First-principles data

According to r2SCAN with HSE06 band edges, NbAl3 on F-terminated diamond(110) (remark: this method failed its lab check) has an electron barrier of 2.25 eV and a hole barrier of 3.05 eV.
At the r2SCAN+SOC level, beta-FeP4 [C2/c] (remark: The undoped crystal's own electrons and holes change the coefficient by 10 μV/K or more up to 10¹⁸ per cm³ at 900 K, and the second set's often at heavier doping and lower temperature too. Those values hang on the gap, and on giving electrons and holes the same relaxation time. r2SCAN usually makes a gap too narrow) shows a undoped Seebeck coefficient (best conducting, 600 K) of 564 μV/K, a undoped Seebeck coefficient (best conducting, 900 K) of 350 μV/K, a undoped Seebeck coefficient (second, 600 K) of -608 μV/K, a undoped Seebeck coefficient (second, 900 K) of -492 μV/K, a undoped Seebeck coefficient (third, 600 K) of -668 μV/K and a undoped Seebeck coefficient (third, 900 K) of -489 μV/K.
According to r2SCAN meta-GGA, Cu2AgAu3 [P4/mmm] has a theoretical band gap of 0.00 eV.
According to r2SCAN+rVV10, C12H8Cl2FeO4S8 [P-1] has a field gradient Vzz (Fe) of 0.70 ×10²¹ V/m² and a field gradient's asymmetry (Fe) of 0.84.
At the RPBE level, Pd5S2 [C2/c] (remark: on (100)) shows a double layer's capacitance in RPBE of 13.2 μF/cm² and a potential of zero charge in RPBE of 0.37 V.
According to MACE-MPA-0 (machine-learned potential), CuZr [Pm-3m] (+4.5% uniaxial strain along [111], other dimensions held) (remark: without LO-TO splitting) has a top optical phonon of 121 cm⁻¹.
According to HSE06+SOC, electrons as charge carriers in In2SiS3 [P-1] has a Seebeck coefficient at 900 K (doping 1e+18 per cm³) of -677 μV/K, a Seebeck coefficient at 900 K (doping 1e+19 per cm³) of -479 μV/K, a Seebeck coefficient at 900 K (doping 1e+20 per cm³) of -285 μV/K and a Seebeck coefficient at 900 K (doping 1e+21 per cm³) of -112 μV/K.
At the r2SCAN with HSE06 band edges level, Te_i in Mg3TeO6 [R-3] (remark: further charges may be stable) shows a transition level above valence band (+4/+3) of 2.86 eV, a transition level below conduction band (+4/+3) of 2.24 eV, a transition level above valence band (+3/+2) of 3.04 eV and a transition level below conduction band (+3/+2) of 2.06 eV.
According to r2SCAN+SOC, holes in SrY2Si3O10 [P-1] (remark: The holes are so heavy that they may hop rather than move in bands, which the calculation assumes) has a highest power factor over relaxation time (300 K) of 5.6 ×10¹⁰ W/(m K² s), a highest power factor over relaxation time (600 K) of 6.9 ×10¹⁰ W/(m K² s) and a highest power factor over relaxation time (900 K) of 7.5 ×10¹⁰ W/(m K² s).
According to r2SCAN meta-GGA, Ca3ZnAl4 [Pmmn] has an electrons per atom (filled shells, Zn 3d) of 9.9, a band centre from the Fermi level (filled shells, Zn 3d) of -7.66 eV, an electrons per atom (filled shells, Al 3p) of 2.9 and a band centre from the Fermi level (filled shells, Al 3p) of -2.30 eV.
According to r2SCAN shifted to the HSE06 gap, LaCu2PuO2Te2 [P4mm] has a refractive index at long wavelengths of 2.73, an electronic permittivity of 7.46, a refractive index at 589 nm of 2.97, a birefringence at long wavelengths of 0.048, a birefringence at 589 nm of 0.283 and an onset of direct absorption at 1 per μm of 1.93 eV.
According to r2SCAN meta-GGA, Mg4Ta2Pd3Pt3 [P4/mmm] (1 + 1 superlattice) has a volume of 15.7 Å³ per atom.
According to r2SCAN+U+rVV10, Cs3Fe2Cl9 [P6_3/mmc] has a hole mass (in the ab plane) of 2.2 m_e.
At the r2SCAN meta-GGA level, ZrPdZn11 [C2/m] shows a colour CIELAB (L*) of 79, a colour CIELAB (a*) of 3, a colour CIELAB (b*) of 3 and a colour CIELAB (C*) of 4.
According to r2SCAN meta-GGA, Y3O3Se [R-3] has a bulk over shear modulus of 1.82, a longitudinal sound speed of 5.96 km/s, a transverse sound speed of 3.36 km/s, a mean sound speed of 3.73 km/s, a Debye temperature of 423 K and a minimum lattice thermal conductivity of 1.0 W/(m K).
At the HSE06+SOC level, holes in chalcopyrite In0.5Ga0.5Sb shows a Seebeck coefficient at 300 K (doping 1e+18 per cm³) of 391 μV/K, a Seebeck coefficient at 300 K (doping 1e+19 per cm³) of 202 μV/K and a Seebeck coefficient at 300 K (doping 1e+20 per cm³) of 67 μV/K.
At the r2SCAN meta-GGA level, B4 MgSe (+1.5% biaxial strain in the (11-20) plane, other dimensions held) (remark: without LO-TO splitting) shows a top optical phonon of 286 cm⁻¹.
At the rev-vdW-DF2 level, Fr2NaTlCl6 [Fm-3m] shows a theoretical widest gap near the Fermi level of 2.712 eV and a theoretical gap between filled and empty levels of 1.797 eV.
At the r2SCAN meta-GGA level, V3Mo2Rh [P4/mmm] shows an energy of formation of -0.22 eV per atom.
According to HSE06 hybrid DFT, AgInGa2Cl8 [P-3] has a theoretical band gap of 4.73 eV.
At the r2SCAN meta-GGA level, Zr3AuAl3Si2 [P-62m] shows a volume of 17.4 Å³ per atom.
At the r2SCAN meta-GGA level, RbAgPbF6 [P312] shows a lowest optical phonon at the zone centre (negative if imaginary) of 23.53 cm⁻¹, a mean electronic relative permittivity of 2.166 and a long-wavelength refractive index (mean over directions) of 1.472.
According to r2SCAN meta-GGA, FePdAu [C2/m] has a sizes of spin moments (with spin-orbit coupling, Fe) of 3.28 μB, a sizes of spin moments (with spin-orbit coupling, Pd) of 0.31 μB and a net spin moment (with spin-orbit coupling) of 3.58 μB per formula unit.
At the r2SCAN meta-GGA level, Cu3Zn [I4/mmm] shows a bulk modulus of 149 GPa.